Rb<sub>2</sub>KSbS<sub>4</sub> [I-42m] by r2SCAN+rVV10 => theoretical electronic band gap 2.63 eV
CsBr3 [Pnma] by r2SCAN and r2SCAN+rVV10 => ion-clamped dielectric constant 3.47, ionic part of the relative permittivity 2.88, refractive index n 1.86, birefringence Δn 0.405, normal-incidence reflectivity from ε<sub>∞</sub> 0.091, α<sub>el</sub> 16.3 Å³ per formula unit
beta-thallium indium disulfide by r2SCAN+rVV10 => m<sub>e</sub>* 0.28 m₀
NaCdAs [Pnma], hydrogen at an interstitial site (H<sub>i</sub>) by HSE06 => (+1/0) donor level above the valence band 0.23 eV, (+1/0) donor level below the conduction band 0.00 eV
tristrontium aluminate [I4/mmm], +1.6% biaxial strain in the (001) plane by r2SCAN => wavenumber of the lowest-lying optical phonon at the Brillouin zone centre (negative if imaginary) 92.08 cm⁻¹, isotropic average of the lattice thermal conductivity tensor at 300 K 7.069 W/(m·K), lattice thermal conductivity perpendicular to the c axis at 300 K 7.749 W/(m·K), c-axis κ<sub>lat</sub> at 300 K 5.708 W/(m·K), average lattice thermal conductivity of the isotopically pure crystal at 300 K 7.086 W/(m·K)
NaPtIrO<sub>4</sub> [Imma] by r2SCAN => theoretical minimum direct band gap 0.88 eV, theoretical SOC-corrected band gap 0.72 eV
Ce<sub>4</sub>O<sub>4</sub>S<sub>3</sub> [Pbam], at 300 K by r2SCAN => 100 × F<sub>cubic</sub>/F<sub>harmonic</sub> at classical thermal displacements 15, four-phonon scattering as a percentage of all scattering of heat-carrying phonons 5, percentage contribution of tunneling to thermal conductivity 12
CaAuAs [P6<sub>3</sub>/mmc] by r2SCAN => elastic stiffness constant C<sub>11</sub> 158 GPa, elastic stiffness constant C<sub>12</sub> 89.1 GPa, elastic stiffness constant C<sub>13</sub> 26.2 GPa, elastic stiffness constant C<sub>33</sub> 84.0 GPa, elastic stiffness constant C<sub>44</sub> 24.2 GPa
BSi<sub>2</sub>P [I-42d] by r2SCAN => directionally averaged hole effective mass (harmonic mean) 0.284 m₀
1T-tin diselenide [P-3m1], +3.38% shear strain between [11-20] and [0001] by CHGNet 0.3.0+D3(BJ) (machine-learned potential) (remark: doubtful: it relaxed to a cell whose proportions differ from the given one's by over 8%) => wavenumber of the lowest-lying optical phonon at the Brillouin zone centre (negative if imaginary) 79.50 cm⁻¹
CaGe<sub>4</sub>O<sub>9</sub> [C2], at 300 K by r2SCAN => lattice component of thermal conductivity (κ<sub>l</sub>) 4.7 W/(m·K), monoisotopic lattice thermal conductivity 4.8 W/(m·K), κ<sub>lat</sub> (grain size 100 nm) 3.5 W/(m·K), lattice thermal diffusivity α<sub>L</sub> 1.9 mm²/s, volumetric heat capacity at constant volume 2.44 MJ/(m³ K), mode-heat-capacity-weighted average anharmonic linewidth as a percentage of frequency 1.9
hexagonal GeSb4Te7 [P-3m1] by GW (G0W0 from r2SCAN) => theoretical electronic band gap 0.54 eV [measured: GeSb4Te7 (amorphous): optical gap = 0.5 eV (film, optical transmission)]
ScRuCuZn [Pmmm] by r2SCAN => shear modulus 59.0 GPa, Young's modulus (Y) 156 GPa, Poisson's ratio σ 0.32, ρ<sub>calc</sub> 7.90 g/cm³, bulk modulus of elasticity 143 GPa, universal anisotropy index (5G_V/G<sub>R</sub> + K<sub>V</sub>/K<sub>R</sub> − 6) 1.4
Sc<sub>4</sub>InC<sub>2</sub>Sb [P-6m2] by r2SCAN => partial DOS of Sc 3d states at E<sub>F</sub> per eV and Sc atom 0.40, partial DOS of In 5s states at E<sub>F</sub> per eV and In atom 0.058, partial DOS of In 5p states at E<sub>F</sub> per eV and In atom 0.29, partial DOS of C 2p states at E<sub>F</sub> per eV and C atom 0.016, partial DOS of Sb 5s states at E<sub>F</sub> per eV and Sb atom 0.013, partial DOS of Sb 5p states at E<sub>F</sub> per eV and Sb atom 0.30
Tl<sub>3</sub>BiO<sub>3</sub> [P2<sub>1</sub>/m] by r2SCAN+rVV10 => hole DOS effective mass 3.6 m₀, effective density of states for holes at T = 300 K 1.7e+20 cm^-3, ΔE(VB1–VB2) 0.25 eV
CaY2Te3 [Immm] by r2SCAN+rVV10 => average net Bader charge per Ca atom 1.40 e, average net Bader charge per Y atom 1.66 e, average net Bader charge per Te atom -1.57 e
RbKMoSe<sub>4</sub> [P2<sub>1</sub>/m] by r2SCAN+rVV10 => ΔE(VB1–VB2) 0.01 eV
Nb8N9 [I-4m2], (001) surface, slab: large by RPBE => RPBE-calculated adsorption energy E<sub>ads</sub> for CO -0.32 eV
Pd<sub>3</sub>Si<sub>2</sub> [P2<sub>1</sub>/m], (112) face by r2SCAN => work function Φ 4.94 eV
Sc<sub>6</sub>CoSe<sub>2</sub> [P-62m] by r2SCAN => bulk modulus K 78 GPa
Ag2CdSiSe2S2 [C2], Sr on Ag's site by r2SCAN with HSE06 band edges => (+1/0) donor level above the valence band 1.69 eV, (+1/0) donor level below the conduction band 0.03 eV
CoNi<sub>2</sub>ZnN [P4/mmm] by r2SCAN => net spin moment 0.35 μB per atom
NaMo6Br13 [P-1] by r2SCAN+U+rVV10 => effective density of states for holes at T = 300 K 7.1e+20 cm^-3, valence-band separation E<sub>v1</sub> − E<sub>v2</sub> within the VBM spin channel 0.00 eV, absolute VBM↑–VBM↓ separation 0.01 eV
In<sub>5</sub>Zn [Pmma] by HSE06 => formation energy per atom 0.04 eV atom⁻¹
Tl2Cd2UO6 [C2/m] by r2SCAN => energy above the ground-state hull 87 meV atom⁻¹, cohesive energy 4.43 eV atom⁻¹, ρ<sub>calc</sub> 8.37 g/cm³, DFT+SOC formation energy -1.807 eV atom⁻¹
Mn5Al3 [Im-3m] by HSE06 => net spin moment 2.45 μB per atom
PrHo<sub>3</sub>S<sub>6</sub> [P2<sub>1</sub>/m], praseodymium vacancy (V<sub>Pr</sub>), in the growth that favours it most by r2SCAN with HSE06 band edges (remark: further charges may be stable) => formation energy with the Fermi level at midgap 2.06 eV
Ca3Ag9Ga2 [Immm] by r2SCAN => unscreened Drude plasma energy 4.60 eV, smallest eigenvalue of the unscreened plasma frequency tensor 3.81 eV, lowest plasmon energy ħω_pl 8.62 eV, plasmonic quality factor −ε<sub>1</sub>/ε<sub>2</sub> at 633 nm 1.4, total solar absorptance of an opaque surface 22 %, daylight transmittance of a 10 nm film 35 %
barium orthosilicate [P2<sub>1</sub>/m] by HSE06 => unit cell dimension a 5.845 Å, unit-cell edge length b 5.722 Å, c-axis lattice parameter 7.792 Å, ρ<sub>calc</sub> 4.799 g/cm³, mean nearest-neighbor separation 1.923 Å, ∠(a, c) of the conventional cell 103.1 degrees [measured: Ba2SiO4 (Pnma): density = 5.48 g/cm³ (Eu2+-activated phosphor)]
Sr<sub>5</sub>Cu<sub>2</sub>Zn [I4/mcm] by r2SCAN => elastic stiffness constant C<sub>11</sub> 36.7 GPa, elastic stiffness constant C<sub>12</sub> 16.6 GPa, elastic stiffness constant C<sub>13</sub> 16.5 GPa, elastic stiffness constant C<sub>33</sub> 34.6 GPa, elastic stiffness constant C<sub>44</sub> 12.3 GPa, elastic stiffness constant C<sub>66</sub> 13.6 GPa
PrCrO4 [I41/amd] by HSE06 => formation energy per atom -2.53 eV atom⁻¹
smithsonite (ZnCO3) [R-3c], N on O's site, in the growth that favours it most by r2SCAN with HSE06 band edges => formation energy with the Fermi level at midgap 2.34 eV